Q: What does OFR2 give for ScYPt₂ in P4/mmm?
A: The N(E) within ~0.2 eV of EF is 0.575 states/eV per atom and the average Fermi velocity is 6.614 10⁵ m/s.

Q: What does hybrid DFT (HSE06) give for Sr₂Pt₂InSi in P4mm?
A: The N(E) within ~0.2 eV of EF is 0.585 states/eV per atom.

Task: estimate the DFT (PBEsol) result for BaReN₃ in Cmcm.
Answer: N(E) within ~0.2 eV of EF 0.311 states/eV per atom, Voigt–Reuss–Hill shear modulus 38.45 GPa, modulus of elasticity (Hill average) 101.3 GPa, Voigt-Reuss-Hill Poisson ratio ν_VRH 0.318, polycrystalline longitudinal sound velocity 4.332 km s⁻¹ and isotropic aggregate VS 2.239 km s⁻¹

Task: estimate the DFT (r2SCAN) result for HfRh₅ in Cmmm (-0.5% biaxial strain in the (001) plane).
Answer: N(E) within ~0.2 eV of EF 1.078 states/eV per atom, ΔE vs. the undeformed cell 0.833 meV/atom and average of the two in-plane principal stresses (tension taken as positive) -1.912 GPa

Task: estimate the DFT (r2SCAN) result for V2Al in Cmcm.
Answer: N(E) within ~0.2 eV of EF 0.826 states/eV per atom, directionally averaged bare plasma frequency 2.937 eV and orientation-averaged ρλ product 13.73 10⁻¹⁶ Ω m²

Q: What does DFT (LDA) give for Ga5As2Sb3 in R-3m (on the lattice of In5As2Sb3)?
A: The N(E) within ~0.2 eV of EF is 0.598 states/eV per atom.

Task: estimate the SCAN result for In₃NAs₂ in P3m1 (+2% biaxial strain in the (10-10) plane).
Answer: N(E) within ~0.2 eV of EF 0.116 states/eV per atom

Task: estimate the DFT (PBEsol) result for ScGeTe in P4/nmm.
Answer: N(E) within ~0.2 eV of EF 0.476 states/eV per atom, Voigt–Reuss–Hill shear modulus 45.93 GPa, modulus of elasticity (Hill average) 114.1 GPa, elastic stiffness constant C11 137.9 GPa, elastic stiffness constant C12 57.56 GPa and elastic stiffness constant C13 41.65 GPa